First-principles data

InN(11-20) on top of NaBr(100) was studied in r²SCAN+rVV10 with HSE06 band edges, where its valence-band offset (InN minus NaBr) equals 1.88 eV and its conduction-band offset (InN minus NaBr) equals -2.78 eV. Within r²SCAN+rVV10, SnIrSe$_{4}$ (space group C2/m, No. 12) is found to have a ħω_p (intraband, unscreened) of 2.27 eV, a lowest of the three principal unscreened plasma energies of 1.59 eV, a first (lowest) plasmon energy of 19.55 eV, a solar absorptance of an opaque sample of 64 %, a luminous transmittance of a 10 nm thick film of 45 % and a width of the photon-energy range with hyperbolic dispersion of 0.02 eV. Within PBEsol, Ti$_{4}$Bi$_{2}$Sb$_{5}$As (space group Amm2, No. 38) (+2.4% biaxial strain in the (010) plane) (remark: without LO-TO splitting) is found to have a highest-frequency Γ mode without LO–TO splitting of 260 cm^-1. Within OFR2, Ti$_{2}$WMoS$_{8}$ (space group Imm2, No. 44) (remark: doubtful: it includes the strain energy of another functional's geometry) is found to have a ΔE$_{f}$ of -1.13 eV atom⁻¹. Within r2SCAN, Zr$_{6}$WPt (space group I4/mmm, No. 139) (-2.4% uniaxial strain along [110]) is found to have an atomic volume of 20.6 A^3/atom. Within r²SCAN+rVV10, NaCuScTe3 (space group P21/m) is found to have a perceptual lightness L* of 60, a color coordinate a* of 4, a b* of 4 and a metric chroma C*$_{ab}$ of 6. Within r2SCAN, ordered AgIn$_{0.5}$Ga$_{0.5}$ (space group R3m, No. 160) is found to have a main component V$_{zz}$ of the EFG tensor at In of -5.96 ×10²¹ V/m², an indium electric field gradient (EFG) asymmetry parameter of 0.00, an unsigned quadrupole coupling constant (QCC) of In of 111 MHz, a highest zero-field quadrupole resonance frequency of the In nuclei of 18.6 MHz, a main component V$_{zz}$ of the EFG tensor at Ga of -5.94 ×10²¹ V/m² and a gallium electric field gradient (EFG) asymmetry parameter of 0.00. Within r2SCAN, CeRu2CP (space group Cmcm, No. 63) (+1.5% biaxial strain in the (001) plane) (remark: doubtful: the average over energy may be far from the value at the Fermi level itself, and can even change the other way) is found to have an electronic density of states near the Fermi level (within about 0.2 eV) of 1.089 states/eV per atom. NiAg2Sn2 (space group P-6m2) was studied in PET-OMat-S (machine-learned potential), where its atomic volume equals 19.6 A^3/atom. the tetragonal Mn2YGe2 (101) surface (space group I4/mmm) (Ge-terminated, with Mn beneath) was studied in r2SCAN, where its workfunction equals 4.75 eV. Sn4GeTe5 (space group I4/mmm) (-1.5% uniaxial strain along [001]) was studied in PBEsol (remark: doubtful: the gap is so narrow that the bands may be crossed or inverted), where its calculated minimum direct band gap equals 0.025 eV. Within r²SCAN+rVV10, Rb$_{12}$KO$_{7}$ (space group R-3, No. 148) is found to have a net spin moment of 0.05 μB/atom. The Mo 3d photoelectron line of Mo$_{2}$N (space group I4$_{1}$/amd, No. 141) (reference: molybdenum, in space group 229) was studied in r2SCAN, where its electron binding energy with the Fermi level taken as zero equals 228.22 eV, its core-level binding energy shift equals 0.32 eV, its initial-state core-level shift equals 0.57 eV and its BE shift due to core-hole screening equals -0.26 eV. The (101) facet of Au$_{2}$Be (space group I4/mmm, No. 139) (top layer a half-occupied layer of Be, then Au) was studied in r2SCAN, where its direction-averaged surface stress (tensile positive) equals 1.8 N/m. The (100) facet of FrLiZnPo$_{2}$ (space group I-4m2, No. 119) (6.8 Å film) was studied in r²SCAN+D3(BJ)-ATM (remark: doubtful: it includes the strain energy of another functional's geometry), where its surface energy equals 0.41 J/m². ZrTi$_{2}$Ni$_{2}$Pd$_{2}$As$_{4}$ (space group Pm, No. 6) was studied in r2SCAN, where its C44 equals 61.2 GPa, its C55 equals 57.1 GPa, its C66 equals 74.7 GPa, its C15 equals 3.6 GPa, its C25 equals -0.7 GPa and its C35 equals -6.9 GPa. Within PBEsol, In$_{5}$N$_{2}$As$_{2}$Sb (space group R3m, No. 160) is found to have a bulk modulus K of 64 GPa. Within r2SCAN, Ti$_{5}$O (space group C2/c, No. 15) is found to have a C44 of 13.2 GPa, a C55 of 80.6 GPa, a C66 of 62.5 GPa, a C15 of -8.4 GPa, a C25 of 10.8 GPa and a C35 of -7.4 GPa. Mn$_{3}$ZnS$_{2}$Te$_{2}$ (space group R3m, No. 160) (on the lattice of Cd3ZnS2Te2) was studied in LDA, where its net spin moment equals 1.87 μB/atom. B$_{3}$C$_{2}$N$_{5}$ (space group P3m1, No. 156) was studied in HSE06, where its calculated electronic band gap equals 1.12 eV. Within Boltzmann equation in r²SCAN+U, Bi$_{4}$MnFe$_{3}$O$_{12}$ (space group P1, No. 1) is found to have a relative contribution of phonon coherences to the lattice thermal conductivity at 300 K (BTE, r2SCAN+U) of 25.00 % and an average phonon linewidth-to-frequency ratio at 300 K from the Boltzmann transport equation with r2SCAN+U of 4.90 %. Within PBEsol, BaZnCd$_{3}$ (space group I4mm, No. 107) (on the lattice of BaZnIn3) is found to have a softest optical mode frequency at q = 0 (negative if unstable) of 49.59 cm^-1. Conduction electrons in AuInGeS$_{3}$ (space group Cmcm, No. 63) was studied in r²SCAN+SOC (remark: The undoped crystal's own electrons and holes change the coefficient by 10 μV/K or more up to 10¹⁸ per cm³ at 900 K, and the second set's often at heavier doping and lower temperature too. Those values hang on the gap, and on giving electrons and holes the same relaxation time. r2SCAN usually makes a gap too narrow. HSE06 gives these bands a gap of 1.23 eV), where its highest power factor normalised by the relaxation time at 300 K with a Seebeck coefficient of magnitude no less than 100 microvolts per K equals 5.2 ×10¹⁰ W/(m K² s). NiAsF (space group P2$_{1}$, No. 4) was studied in r2SCAN, where its atomic volume equals 14.3 A^3/atom.